| compound | space group | theory | remark | result |
|---|---|---|---|---|
| K₆Au₂HgO | C2/m | hybrid DFT (HSE06) | - | calculated bandgap 0.0 eV |
| FrK5Cl6 | C2/m | r2SCAN+rVV10 | - | energy above the hull (EAH) 29 meV per atom; ρ_calc 2.67 g/cm³; DFT+SOC formation energy -2.256 eV atom⁻¹ |
| SiTe₄ | P4̄ | DFT (r2SCAN) | - | ρ_calc 4.86 g/cm³; energy relative to competing phases 97 meV per atom; cohesive energy per atom 2.72 eV atom⁻¹ |
| Sr4YMg5 | P4/mmm | DFT (r2SCAN) | - | ⟨V_Bader⟩(Sr) 25.4 Å3; ⟨V_Bader⟩(Y) 26.8 Å3; ⟨V_Bader⟩(Mg) 43.9 Å3 |
| glassy germanium-arsenic-tellurium-selenium (28 at.% Ge, 31 at.% As, 16 at.% Te and 25 at.% Se) | - | r2SCAN with HSE06's shift | a learned potential made the glass; this method failed a lab check: Tauc gap, between like materials | calculated Tauc gap energy E_T 0.809 eV |
| InTa3O9 | Pnma | DFT (r2SCAN) | - | electron effective mass m* 1.50 m0 |
| Sc2ZnP | Amm2 | DFT (r2SCAN) | - | CIE 1976 lightness 66; CIELAB a* (+ red, − green) 0.00; b* value -1; CIELAB chroma C* 1 |
| SrAg2GaGe | Imm2 | DFT (r2SCAN) | - | DOS at E_F 0.37 per eV per atom |